With r2SCAN, we obtain for CoPS [Pmn21] a unit-cell volume (6 atoms) of 80.71 Å³. With MACE-MPA-0 (machine-learned potential), we obtain for Sn4SSe2Te [Pmm2] a cell volume V (8 atoms) of 231.7 Å³. Calculations on CaSn [Cmcm] with PBEsol yield a unit-cell volume (Z = 4) of 234.9 Å³. With r2SCAN, we obtain for NaSi2BO6 [C2] a unit cell volume (40 atoms) of 471.2 Å³. With HSE06, we obtain for Mn2OSe [I-42d] (remark: not the ground state) a cell volume (16 atoms) of 300.9 Å³ and a volume per atom of 18.80 Å³. With r2SCAN, we obtain for AsSe2 [C2] a unit cell volume of 694.1 Å³ and a number of formula units Z of 8. Calculations on HfTiNbN3 [I4mm] with PBEsol yield a volume of the unit cell (Z = 2) of 126.0 Å³. Calculations on Y2Zr2N3 [C2/m] with r2SCAN yield a unit-cell volume (14 atoms) of 217.0 Å³. Calculations on KIn4 [I4/mmm] with HSEsol yield a unit-cell volume of 288.2 Å³ and a number of formula units Z of 2. With r2SCAN+rVV10, we obtain for HgGa2S2 [P-3m1] a cell volume of 1778 Å³, a number of formula units Z of 16 and a volume per atom of 22.22 Å³. With Tersoff (force field), we obtain for SiGe [P-6m2] a unit-cell volume (8 atoms) of 170.2 Å³. With PBE+D3, we obtain for half-Heusler ZrNiSn [F-43m] a unit cell volume of 225.2 Å³ and a number of atoms in the cell of 12. Calculations on PbICl [Cmcm] with rev-vdW-DF2 yield a volume of the unit cell of 409.4 Å³, a number of atoms in the cell of 12 and a volume per atom of 34.12 Å³. Calculations on MoPt5 [Cm] with LDA yield a cell volume V (12 atoms) of 176.5 Å³ and a volume per atom of 14.71 Å³. With PBE, we obtain for InLiO [P4/mmm] a unit cell volume (Z = 1) of 41.38 Å³ and a volume per atom of 13.79 Å³. Calculations on CoNiCuAl3 [Amm2] with AM05 yield a conventional cell volume (12 atoms) of 143.1 Å³.